Computed values

hexagonal Fe₆SiP₂ (P-6); r2SCAN with spin-orbit coupling in second variation; r2SCAN orbital moment on the atom with the largest magnetic moment 0.046 Bohr magnetons